Calculated properties

At the SevenNet-0 (machine-learned potential) level, delafossite CuGaO2 (space group R-3m) shows a unit cell volume (hexagonal axes) of 136.1 Å³ and a number of atoms in the cell of 12.
According to SevenNet-0 (machine-learned potential), hexagonal CrAl5 intermetallic (space group P-62m) has a unit cell volume of 90.20 Å³ and a number of atoms in the cell of 6.
According to MACE-MPA-0 (machine-learned potential), hexagonal TaGe (tantalum germanide) (space group P6_3/mmc) has a unit cell volume of 87.25 Å³, a number of atoms in the cell of 4 and a volume per atom of 21.81 Å³.
At the PET-OMat-S (machine-learned potential) level, orthorhombic Cu3Co intermetallic (space group Pmm2) shows a unit cell volume (Z = 1) of 46.31 Å³.
At the HSE06 level, trigonal Cu3 Mg3 S4 Te2 (space group P3m1) shows a unit cell volume of 272.3 Å³ and a number of formula units Z of 1.
According to HSE06, trigonal Fe1 I1 O6 Rb1 (space group P312) (remark: doubtful: two programs disagree under PBEsol) has a unit cell volume of 139.3 Å³ and a number of formula units Z of 1.
At the HSE06 level, tetragonal LiNiNbO4 (lithium nickel niobium oxide) (space group P4_322) shows a unit cell volume (28 atoms) of 303.0 Å³ and a volume per atom of 10.82 Å³.
At the SCAN level, cubic Cu3O4 (copper oxide) (space group Fm-3m) shows a unit cell volume (Z = 8) of 695.0 Å³.